Computed values

BiZr₂Hf (I4̄, #82)
functional: r²SCAN
states at the Fermi level per eV per atom of its element (Hf 5d): 0.72
states at the Fermi level per eV per atom of its element (Zr 4d): 0.61
states at the Fermi level per eV per atom of its element (Bi 6s): 0.010
states at the Fermi level per eV per atom of its element (Bi 6p): 0.075

Zn₃Au₄Sr₂Si (P4̄m2, #115)
functional: r²SCAN
states at the Fermi level per eV per atom of its element (Sr 4d): 0.43
states at the Fermi level per eV per atom of its element (Au 5d): 0.050
states at the Fermi level per eV per atom of its element (Zn 3d): 0.005
states at the Fermi level per eV per atom of its element (Si 3p): 0.28

Fe₈Si₂B₃ (Pmmn, #59)
functional: r²SCAN
states at the Fermi level per eV per atom of its element (Fe 3d): 0.60
states at the Fermi level per eV per atom of its element (Si 3p): 0.18
states at the Fermi level per eV per atom of its element (B 2p): 0.13

BiMg₁₄Ca (Amm2, #38)
functional: r²SCAN
states at the Fermi level per eV per atom of its element (Ca 3d): 0.66
states at the Fermi level per eV per atom of its element (Bi 6s): 0.011
states at the Fermi level per eV per atom of its element (Bi 6p): 0.29

Cu₃MnLa₂Ge₄ (P4̄m2, #115)
functional: r²SCAN
states at the Fermi level per eV per atom of its element (La 5d): 0.27
states at the Fermi level per eV per atom of its element (La 4f): 0.056
states at the Fermi level per eV per atom of its element (Mn 3d): 0.18
states at the Fermi level per eV per atom of its element (Cu 3d): 0.095
states at the Fermi level per eV per atom of its element (Ge 4s): 0.026
states at the Fermi level per eV per atom of its element (Ge 4p): 0.24

Pt₃Co₂La₈ (C2/m, #12)
functional: r²SCAN
states at the Fermi level per eV per atom of its element (La 5d): 0.85
states at the Fermi level per eV per atom of its element (La 4f): 0.085
states at the Fermi level per eV per atom of its element (Co 3d): 0.19
states at the Fermi level per eV per atom of its element (Pt 5d): 0.070

Ga₂Pt₃S₂ (R3̄m, #166)
functional: r²SCAN
states at the Fermi level per eV per atom of its element (Pt 5d): 0.33
states at the Fermi level per eV per atom of its element (Ga 4s): 0.18
states at the Fermi level per eV per atom of its element (Ga 4p): 0.14
states at the Fermi level per eV per atom of its element (S 3p): 0.24

SnInBa (P6̄m2, #187)
functional: r²SCAN
states at the Fermi level per eV per atom of its element (Ba 5d): 0.67
states at the Fermi level per eV per atom of its element (In 5s): 0.079
states at the Fermi level per eV per atom of its element (In 5p): 0.37
states at the Fermi level per eV per atom of its element (Sn 5s): 0.059
states at the Fermi level per eV per atom of its element (Sn 5p): 0.24

ordered La₃SiTe₁.₅Se₀.₅ (C2/m, #12)
functional: r2SCAN+rVV10
states at the Fermi level per eV per atom of its element (La 5d): 0.59
states at the Fermi level per eV per atom of its element (La 4f): 0.076
states at the Fermi level per eV per atom of its element (Si 3p): 0.12
states at the Fermi level per eV per atom of its element (Te 5s): 0.002
states at the Fermi level per eV per atom of its element (Te 5p): 0.066
states at the Fermi level per eV per atom of its element (Se 4p): 0.041

Sn₃In (Immm, #71)
functional: r²SCAN
states at the Fermi level per eV per atom of its element (In 5s): 0.095
states at the Fermi level per eV per atom of its element (In 5p): 0.26
states at the Fermi level per eV per atom of its element (Sn 5s): 0.062
states at the Fermi level per eV per atom of its element (Sn 5p): 0.36

RuAg₂CsBr₈ (P1̄, #2)
functional: r2SCAN+rVV10
states at the Fermi level per eV per atom of its element (Ag 4d): 0.16
states at the Fermi level per eV per atom of its element (Ru 4d): 1.13
states at the Fermi level per eV per atom of its element (Br 4p): 0.33

HfRuAl (Cmcm)
functional: r²SCAN
states at the Fermi level per eV per atom of its element (Hf 5d): 0.50
states at the Fermi level per eV per atom of its element (Ru 4d): 0.41
states at the Fermi level per eV per atom of its element (Al 3p): 0.40

Cu₄RhSc₅ (P4/mmm, #123)
functional: r²SCAN
states at the Fermi level per eV per atom of its element (Sc 3d): 0.68
states at the Fermi level per eV per atom of its element (Rh 4d): 0.37
states at the Fermi level per eV per atom of its element (Cu 3d): 0.10

SnNi₄Sr₂As₃ (P4̄m2, #115)
functional: r²SCAN
states at the Fermi level per eV per atom of its element (Sr 4d): 0.35
states at the Fermi level per eV per atom of its element (Ni 3d): 0.75
states at the Fermi level per eV per atom of its element (Sn 5s): 0.082
states at the Fermi level per eV per atom of its element (Sn 5p): 0.31
states at the Fermi level per eV per atom of its element (As 4s): 0.042
states at the Fermi level per eV per atom of its element (As 4p): 0.42

TiBa₃P₃ (Cmce, #64)
functional: r2SCAN+rVV10
states at the Fermi level per eV per atom of its element (Ba 5d): 0.65
states at the Fermi level per eV per atom of its element (Ti 3d): 1.05
states at the Fermi level per eV per atom of its element (P 3p): 0.073

GaCr₂V₆ (C2/m, #12)
functional: r²SCAN
states at the Fermi level per eV per atom of its element (V 3d): 0.84
states at the Fermi level per eV per atom of its element (Cr 3d): 0.69
states at the Fermi level per eV per atom of its element (Ga 4s): 0.055
states at the Fermi level per eV per atom of its element (Ga 4p): 0.39

AuMg₂Sc (Cmcm, #63)
functional: r²SCAN
states at the Fermi level per eV per atom of its element (Sc 3d): 1.41
states at the Fermi level per eV per atom of its element (Au 5d): 0.049

Sc4Ni3Zn (P4/mmm)
functional: r²SCAN
states at the Fermi level per eV per atom of its element (Sc 3d): 0.65
states at the Fermi level per eV per atom of its element (Ni 3d): 0.47
states at the Fermi level per eV per atom of its element (Zn 3d): 0.018

DyIr2Si2 (I4/mmm)
functional: r²SCAN
states at the Fermi level per eV per atom of its element (Dy 5d): 0.57
states at the Fermi level per eV per atom of its element (Ir 5d): 0.30
states at the Fermi level per eV per atom of its element (Si 3p): 0.19

Sn₃IrRh₂Y₃ (P6̄2m, #189)
functional: r²SCAN
states at the Fermi level per eV per atom of its element (Y 4d): 0.98
states at the Fermi level per eV per atom of its element (Rh 4d): 0.69
states at the Fermi level per eV per atom of its element (Ir 5d): 0.58
states at the Fermi level per eV per atom of its element (Sn 5s): 0.021
states at the Fermi level per eV per atom of its element (Sn 5p): 0.97

GaMn₄Ti₃ (P4/mmm, #123)
functional: r²SCAN
states at the Fermi level per eV per atom of its element (Ti 3d): 0.90
states at the Fermi level per eV per atom of its element (Mn 3d): 0.78
states at the Fermi level per eV per atom of its element (Ga 4s): 0.035
states at the Fermi level per eV per atom of its element (Ga 4p): 0.28

Au₄Ag₂Sr (I4/mmm, #139)
functional: r²SCAN
states at the Fermi level per eV per atom of its element (Sr 4d): 0.36
states at the Fermi level per eV per atom of its element (Ag 4d): 0.080
states at the Fermi level per eV per atom of its element (Au 5d): 0.064

Ca2RuNbO6 (P21/m)
functional: r²SCAN
states at the Fermi level per eV per atom of its element (Ca 3d): 0.008
states at the Fermi level per eV per atom of its element (Ru 4d): 0.57
states at the Fermi level per eV per atom of its element (Nb 4d): 0.029
states at the Fermi level per eV per atom of its element (O 2p): 0.031

ZrCu₃Se₄ (Amm2, #38)
functional: r²SCAN
states at the Fermi level per eV per atom of its element (Cu 3d): 0.46
states at the Fermi level per eV per atom of its element (Zr 4d): 0.18
states at the Fermi level per eV per atom of its element (Se 4p): 0.51

AlCu₂Y₂ (P4/mbm, #127)
functional: r²SCAN
states at the Fermi level per eV per atom of its element (Y 4d): 1.08
states at the Fermi level per eV per atom of its element (Cu 3d): 0.097
states at the Fermi level per eV per atom of its element (Al 3p): 0.57

Al₃Cu₂FeZrHf₂ (Amm2, #38)
functional: r²SCAN
states at the Fermi level per eV per atom of its element (Hf 5d): 1.04
states at the Fermi level per eV per atom of its element (Zr 4d): 1.01
states at the Fermi level per eV per atom of its element (Fe 3d): 1.15
states at the Fermi level per eV per atom of its element (Cu 3d): 0.18
states at the Fermi level per eV per atom of its element (Al 3p): 0.36

Y₂LaS₄ (Cmcm, #63)
functional: r²SCAN
states at the Fermi level per eV per atom of its element (La 5d): 0.41
states at the Fermi level per eV per atom of its element (La 4f): 0.20
states at the Fermi level per eV per atom of its element (Y 4d): 0.40
states at the Fermi level per eV per atom of its element (S 3p): 0.033

C40 VSi₂
functional: r²SCAN
states at the Fermi level per eV per atom of its element (V 3d): 1.29
states at the Fermi level per eV per atom of its element (Si 3p): 0.091

Pd₆MnMg (P4/mmm, #123)
functional: r²SCAN
states at the Fermi level per eV per atom of its element (Mn 3d): 0.21
states at the Fermi level per eV per atom of its element (Pd 4d): 0.91

YSrB₁₂ (P4/mmm, #123)
functional: r²SCAN
states at the Fermi level per eV per atom of its element (Sr 4d): 0.087
states at the Fermi level per eV per atom of its element (Y 4d): 0.38
states at the Fermi level per eV per atom of its element (B 2p): 0.039

Ga₄Ni₂CoSc (R3̄m, #166)
functional: r²SCAN
states at the Fermi level per eV per atom of its element (Sc 3d): 0.70
states at the Fermi level per eV per atom of its element (Co 3d): 0.44
states at the Fermi level per eV per atom of its element (Ni 3d): 0.34
states at the Fermi level per eV per atom of its element (Ga 4s): 0.020
states at the Fermi level per eV per atom of its element (Ga 4p): 0.23

In₁₀Ag₂Ba (Fmmm, #69)
functional: r²SCAN
states at the Fermi level per eV per atom of its element (Ba 5d): 0.34
states at the Fermi level per eV per atom of its element (Ag 4d): 0.043
states at the Fermi level per eV per atom of its element (In 5s): 0.11
states at the Fermi level per eV per atom of its element (In 5p): 0.31